Ti2MnFePt2Ga2 (P-4m2) | r2SCAN meta-GGA | permittivity at 633 nm (ε1) 8.3 | permittivity at 633 nm (ε2) 21
ScHfIr (Pnma) | r2SCAN meta-GGA | permittivity at 633 nm (ε1) 6.3 | permittivity at 633 nm (ε2) 17
Ta5MoMn4 (P4/mmm) | r2SCAN meta-GGA | permittivity at 633 nm (ε1) 15 | permittivity at 633 nm (ε2) 36
Mg2Au3Zn2 (Cmmm) | r2SCAN meta-GGA | permittivity at 633 nm (ε1) -23 | permittivity at 633 nm (ε2) 19
Ti2CuH2 (I4/mmm) | r2SCAN meta-GGA | permittivity at 633 nm (ε1) -1.0 | permittivity at 633 nm (ε2) 16
TaV2N (C2/m) | r2SCAN meta-GGA | permittivity at 633 nm (ε1) 3.7 | permittivity at 633 nm (ε2) 27
La2Ir2In3 (C2/m) | r2SCAN meta-GGA | permittivity at 633 nm (ε1) 3.3 | permittivity at 633 nm (ε2) 17
ErPtGe2 (Immm) | r2SCAN meta-GGA | permittivity at 633 nm (ε1) 6.6 | permittivity at 633 nm (ε2) 20
SrAu4Ga2Al (R-3m) | r2SCAN meta-GGA | permittivity at 633 nm (ε1) -6.9 | permittivity at 633 nm (ε2) 22
Ti5CoZn4 (P4/mmm) | r2SCAN meta-GGA | permittivity at 633 nm (ε1) 2.0 | permittivity at 633 nm (ε2) 20
Y3Rh2Si3 (Cmcm) | r2SCAN meta-GGA | permittivity at 633 nm (ε1) 4.3 | permittivity at 633 nm (ε2) 15
ZnGa2Sn (Cmcm) | r2SCAN meta-GGA | permittivity at 633 nm (ε1) -49 | permittivity at 633 nm (ε2) 39
SrPtZn2Al (Imm2) | r2SCAN meta-GGA | permittivity at 633 nm (ε1) -17 | permittivity at 633 nm (ε2) 16
Zr4MoC5 (R-3m) | r2SCAN meta-GGA | permittivity at 633 nm (ε1) 3.3 | permittivity at 633 nm (ε2) 13
EuNpO4 (R-3m) | r2SCAN+U | permittivity at 633 nm (ε1) 8.2 | permittivity at 633 nm (ε2) 2.1
V2Mo3Al (C2/m) | r2SCAN meta-GGA | permittivity at 633 nm (ε1) 1.2 | permittivity at 633 nm (ε2) 30
Sr2PdSn6 (P-3m1) | r2SCAN meta-GGA | permittivity at 633 nm (ε1) -5.3 | permittivity at 633 nm (ε2) 21
Sr2Ag4ZnIn3 (P-4m2) | r2SCAN meta-GGA | permittivity at 633 nm (ε1) -15 | permittivity at 633 nm (ε2) 10
Ca3Pd2Ag4 (C2/m) | r2SCAN meta-GGA | permittivity at 633 nm (ε1) -7.9 | permittivity at 633 nm (ε2) 7.6